First-principles data

When Fe2Si (phase not stated) is measured, the density is 7 g/cm³. With DFT-PBE, we obtain for Fe2Si [P-3m1, trigonal] a ρ of 7.17 g cm⁻³, an E_hull (compound itself excluded from the hull) of -1 meV/atom, an E_coh of 5.18 eV per atom and a density of states at the Fermi level of 0.33 per eV per atom.
Calculations on VCoNa2O4 [Pc, monoclinic] with DFT-r2SCAN yield a ρ of 3.40 g cm⁻³, an E_hull (compound itself excluded from the hull) of 100 meV/atom and an E_coh of 4.87 eV per atom.